First-principles data

At the GGA-PBEsol level, RbSnSb (space group R3m) shows a lowest optical phonon at the zone centre (negative if imaginary) of 57.79 cm⁻¹, a mean lattice thermal conductivity at 300 K of 2.066 W/(m K), a lattice thermal conductivity across the c axis at 300 K of 2.234 W/(m K), a lattice thermal conductivity along the c axis at 300 K of 1.729 W/(m K) and a mean lattice thermal conductivity at 300 K with a single isotope of each element of 2.093 W/(m K).
At the vdW-DF-cx level, LuAu2 (space group P6/mmm) (uniaxially strained by +3.6% along [0001]) shows a lowest optical phonon at the zone centre (negative if imaginary) of 42.92 cm⁻¹.
According to vdW-DF-cx, As2SSe2 (space group R-3m) (biaxially strained by +1.5% in the (0001) plane) has a lowest optical phonon at the zone centre (negative if imaginary) of 62.49 cm⁻¹.
According to MACE-MPA-0+D3(BJ) (machine-learned potential), BaAl2SnO6 (space group R-3) has a lowest optical phonon at the zone centre (negative if imaginary) of 65.04 cm⁻¹.
According to PET-OMat-S (machine-learned potential), RePt5 (space group Cmmm) has a lowest optical phonon at the zone centre (negative if imaginary) of 89.90 cm⁻¹.
According to SevenNet-l3i5 (machine-learned potential), damiaoite (PtIn2) (strained +4.5% in shear between [110] and [001]) has a lowest optical phonon at the zone centre (negative if imaginary) of 107.7 cm⁻¹.
At the GGA-PBEsol level, CN (space group Pnnm) (under biaxial strain of -4.5% in the (010) plane, other dimensions fixed) shows a lowest optical phonon at the zone centre (negative if imaginary) of 376.3 cm⁻¹.
At the r²SCAN level, TlCdRhCl6 (space group P312) (biaxially strained by +0.5% in the (10-10) plane) shows a lowest optical phonon at the zone centre (negative if imaginary) of 31.51 cm⁻¹.
According to optB88-vdW, Ir3Ga2Al (space group P4/mmm) has a lowest optical phonon at the zone centre (negative if imaginary) of 58.24 cm⁻¹.
At the PET-MAD-S 1.6 (machine-learned potential) level, Ba4Po3S (space group Pm-3m) shows a lowest optical phonon at the zone centre (negative if imaginary) of -41.00 cm⁻¹.
According to GGA-PBEsol, CsRbHOCl (space group P1) (-0.75% biaxial strain in the (001) plane) has a lowest optical phonon at the zone centre (negative if imaginary) of 31.63 cm⁻¹.
At the MACE-MPA-0 (machine-learned potential) level, V8Ir (space group I4/mmm) shows a lowest optical phonon at the zone centre (negative if imaginary) of 119.6 cm⁻¹.
According to GGA-PBEsol, LaCoPoO6 (space group P312) has a lowest optical phonon at the zone centre (negative if imaginary) of 111.5 cm⁻¹.
According to PET-OMAD-S+D3(BJ) (machine-learned potential), In3GaP3As (space group Pm) (-2.25% biaxial strain in the (001) plane) has a lowest optical phonon at the zone centre (negative if imaginary) of 47.18 cm⁻¹.
According to GGA-PBEsol, PdIr2Si2 (space group P-3m1) has a lowest optical phonon at the zone centre (negative if imaginary) of 111.5 cm⁻¹.
At the HSE06+D3(BJ) level, cadmium aluminum sulfide (space group R-3m) (with the lattice vectors of MgAl2S4) shows a lowest optical phonon at the zone centre (negative if imaginary) of 48.55 cm⁻¹.
At the PET-OMat-S (machine-learned potential) level, CaZrPt2Sn (space group I-4m2) shows a lowest optical phonon at the zone centre (negative if imaginary) of 74.80 cm⁻¹.
According to GGA-PBEsol, BiLuO3 (space group R3c) has a lowest optical phonon at the zone centre (negative if imaginary) of 68.65 cm⁻¹, a mean lattice thermal conductivity at 300 K of 3.429 W/(m K), a lattice thermal conductivity across the c axis at 300 K of 3.414 W/(m K) and a mean lattice thermal conductivity at 300 K with a single isotope of each element of 3.429 W/(m K).
At the HSE level, CoNi2Ge3 (space group P4/mmm) shows a lowest optical phonon at the zone centre (negative if imaginary) of 31.98 cm⁻¹.
At the MACE-MPA-0 (machine-learned potential) level, Fe3Sn2Pb (space group P-6m2) shows a lowest optical phonon at the zone centre (negative if imaginary) of 71.83 cm⁻¹.
At the HSE level, HfPd (space group P4/nmm) shows a lowest optical phonon at the zone centre (negative if imaginary) of 106.5 cm⁻¹.
At the DFT-LDA level, half-Heusler HfCoBi (space group F-43m) shows a lowest optical phonon at the zone centre (negative if imaginary) of 155.6 cm⁻¹.
According to GGA-PBEsol, Ti4Co7Ni (space group P2/m) (external pressure of 20 GPa) has a lowest optical phonon at the zone centre (negative if imaginary) of -64.18 cm⁻¹.
According to AM05, bismuth oxysulphide (space group P-3m1) has a lowest optical phonon at the zone centre (negative if imaginary) of 70.49 cm⁻¹.
At the EAM (force field) level, AlCu (space group P6/mmm) (uniaxially strained by +2.4% along [1-100]) shows a lowest optical phonon at the zone centre (negative if imaginary) of 87.01 cm⁻¹.
At the MACE-MPA-0 (machine-learned potential) level, CsScCdBr6 (space group P312) shows a lowest optical phonon at the zone centre (negative if imaginary) of 34.31 cm⁻¹.
According to HSE06+D3(BJ), WMo3S8 (space group P-6m2) (strained +2.25% in shear between [1-100] and [0001]) has a lowest optical phonon at the zone centre (negative if imaginary) of 22.82 cm⁻¹.
According to PET-MAD-S 1.6 (machine-learned potential), L12 Pt3Cd (biaxially strained by -1.6% in the (001) plane) has a lowest optical phonon at the zone centre (negative if imaginary) of 109.6 cm⁻¹.
At the GGA-PBEsol level, LiYTe2 (space group P3m1) shows a lowest optical phonon at the zone centre (negative if imaginary) of 78.72 cm⁻¹, a mean electronic relative permittivity of 7.574, a mean lattice thermal conductivity at 300 K of 4.224 W/(m K), a lattice thermal conductivity across the c axis at 300 K of 5.434 W/(m K), a lattice thermal conductivity along the c axis at 300 K of 1.806 W/(m K) and a mean lattice thermal conductivity at 300 K with a single isotope of each element of 4.273 W/(m K).
According to rVV10, C6N6O3 (space group P6_3/m) (external pressure of 1 GPa) has a lowest optical phonon at the zone centre (negative if imaginary) of 69.60 cm⁻¹.
At the EAM (force field) level, Au3Cu5 (space group Cmmm) shows a lowest optical phonon at the zone centre (negative if imaginary) of 54.71 cm⁻¹.
At the SevenNet-l3i5 (machine-learned potential) level, BaAg2Ga (space group R-3m) shows a lowest optical phonon at the zone centre (negative if imaginary) of 58.81 cm⁻¹.